At the r²SCAN+rVV10 level, BaSrSO (I-4m2, tetragonal) shows a cell volume V (16 atoms) of 397.3 Å³. According to r²SCAN+rVV10, VMo$_{2}$ (C2/m, monoclinic) has a conventional cell volume (Z = 4) of 176.1 Å³. According to r²SCAN+D3(BJ), Pt$_{2}$PdTe$_{3}$Se$_{3}$ (P31m, trigonal) has a unit cell volume of 200.4 Å³ and a number of atoms in the cell of 9. At the PBEsol level, BaFe2OS2 (Pmmn) shows a unit cell volume of 236.1 Å³, a number of formula units Z of 2 and a volume per atom of 19.67 Å³. According to GAM, TaW$_{2}$MoCo$_{2}$ (Fmm2, orthorhombic) has a unit-cell volume (24 atoms) of 344.5 Å³. According to HSE06, CuAgAu2Ga4O8 (C2/m) has a volume of the unit cell of 376.8 Å³ and a number of atoms in the cell of 32. According to r²SCAN, YBiH$_{2}$ (P6$_{3}$/mmc, hexagonal) has a cell volume V of 135.0 Å³, a number of atoms in the cell of 8 and a volume per atom of 16.87 Å³. At the PBEsol level, Ga2Al2Mn3YO12 (#12) (remark: not the ground state) shows a unit cell volume (40 atoms) of 381.7 Å³. At the r²SCAN level, Ge12Si17P3 (P1) shows a unit cell volume (Z = 1) of 669.4 Å³. According to r²SCAN, Zn$_{2}$GaAl (C2/m, monoclinic) has a unit cell volume of 123.9 Å³ and a number of formula units Z of 2. According to r²SCAN, In$_{5}$GaAs$_{6}$ (P-4m2, tetragonal) has a unit cell volume (Z = 1) of 329.9 Å³. According to rev-vdW-DF2, CuSn2Zn3O6 (P4mm) has a unit cell volume (12 atoms) of 183.8 Å³. According to r²SCAN, Hf2RhIn (P4/mmm) has a unit cell volume (Z = 1) of 77.28 Å³ and a volume per atom of 19.32 Å³. According to r²SCAN, dimolybdenum carbide (Mo$_{2}$C) (R-3m, rhombohedral) has a unit cell volume (hexagonal axes) of 111.3 Å³ and a number of formula units Z of 3. At the HSE06 level, Ca2PdO4 (Cmmm) shows a cell volume V (Z = 2) of 198.7 Å³ and a volume per atom of 14.19 Å³. According to r²SCAN+U, V$_{4}$O$_{5}$ (I4/m, tetragonal) has a unit cell volume (18 atoms) of 182.3 Å³. According to r²SCAN, PtGaTaO6 (P42nm) has a unit cell volume (18 atoms) of 195.8 Å³ and a volume per atom of 10.88 Å³. At the MACE-MPA-0 (machine-learned potential) level, HfMoN (P3m1, trigonal) shows a volume of the conventional unit cell (3 atoms) of 40.19 Å³. According to r²SCAN, LuAgSSe (I41md) has a unit-cell volume of 357.1 Å³, a number of formula units Z of 4 and a volume per atom of 22.32 Å³. At the r²SCAN level, CsZn4As3 (P4/mmm) shows a unit cell volume of 186.1 Å³ and a number of formula units Z of 1. According to r²SCAN, MgCdZn2O4 (Amm2) has a unit cell volume (16 atoms) of 214.6 Å³ and a volume per atom of 13.41 Å³. According to GAM, Mg$_{3}$Cd$_{3}$S$_{4}$Se$_{2}$ (P3m1, trigonal) has a volume of the unit cell of 316.4 Å³, a number of atoms in the cell of 12 and a volume per atom of 26.37 Å³. At the PBEsol level, In3BiTe (P21/m) shows a unit cell volume of 298.8 Å³, a number of atoms in the cell of 10 and a volume per atom of 29.88 Å³. According to r²SCAN+rVV10, PtTh$_{2}$F$_{2}$ (P-3m1, trigonal) has a cell volume V (5 atoms) of 103.8 Å³. According to PET-OMAD-S (machine-learned potential), ScHfPtZn (P4mm) has a unit-cell volume of 70.73 Å³, a number of atoms in the cell of 4 and a volume per atom of 17.68 Å³. At the r²SCAN+SOC level, Nb$_{4}$AlC$_{2}$P (P-6m2, hexagonal) shows a conventional cell volume of 113.3 Å³, a number of formula units Z of 1 and a volume per atom of 14.17 Å³. At the r²SCAN+U level, Ra$_{2}$TiTaO$_{6}$ (I4/mmm, tetragonal) shows a unit cell volume of 283.2 Å³, a number of formula units Z of 2 and a volume per atom of 14.16 Å³. According to r²SCAN, Li$_{3}$Y$_{2}$Co$_{9}$O$_{18}$ (C2/m, monoclinic) has a unit cell volume of 625.3 Å³ and a number of formula units Z of 2. According to PET-OMAD-S (machine-learned potential), magnesium aluminum oxide (MgAl$_{2}$O$_{4}$) (R3m, rhombohedral) has a unit cell volume (hexagonal axes) of 397.9 Å³ and a number of formula units Z of 6. According to SevenNet-0 (machine-learned potential), ZrNiAuSi$_{2}$ (I-4m2, tetragonal) has a cell volume V (Z = 2) of 156.8 Å³. At the r²SCAN level, Cd4SeSTe2 (Aem2) shows a cell volume (32 atoms) of 990.0 Å³. According to PET-OMat-S (machine-learned potential), HfZrW4Mo2C6 (Pm) has a volume of the unit cell of 166.8 Å³, a number of atoms in the cell of 14 and a volume per atom of 11.92 Å³.